Computed values

Formula; Space group; System; Method; Remark; Result
GeAs2O7; P63/m; -; HSE06+BSE; -; "binding energy of the lowest Q = 0 exciton 0.661 eV; n at 589 nm including e–h interaction 1.833"
Ta3Sb(PO4)6; R3; -; DFT (r2SCAN); -; "hole eff. mass (ab plane) 12 m₀; hole effective mass along [001] 12 m₀"
La5O2NS4; C2/m, monoclinic; at a temperature of 300 K; DFT (r2SCAN); -; "cubic force at classical thermal amplitudes (% of harmonic) 14; four-phonon share of heat-carrying phonon scattering in per cent 6; percentage of lattice thermal conductivity from wave-like tunnelling 9"
Na3Fe(NH3)(CN)5·7H2O; P-1; -; r2SCAN+rVV10; -; "energy above the hull (EAH) 111 meV atom⁻¹; cohesive energy (E_coh) 4.19 eV/atom; volumetric mass density 1.76 g cm⁻³"
(331) ordered AlSb0.75As0.25 surface; P-43m, cubic; -; r2SCAN+rVV10; may be polar; surface formation energy 0.96 J/m²
BaMg2Bi2; P-3m1; interstitial Bi, in the growth that favours it most; r2SCAN+rVV10 with HSE06 band edges; further charges may be stable; defect formation enthalpy with the Fermi energy at midgap 2.10 eV
MnFe6; C2/m, monoclinic; -; PBEsol+DMFT; not the ground state; "maximum long-time d-shell magnetic moment in the paramagnetic phase 0.630 μ_B; max. d-shell μ_inst 2.136 μ_B; quasiparticle mass enhancement 1.872"
kieserite-type MgSeO4·H2O; -; free carriers (electrons); r2SCAN+SOC; -; "thermoelectric power (TEP) at 900 K with doping of 1e+18 per cubic centimetre -561 μV/K; thermoelectric power (TEP) at 900 K with doping of 1e+19 per cubic centimetre -364 μV/K; thermoelectric power (TEP) at 900 K with doping of 1e+20 per cubic centimetre -179 μV/K"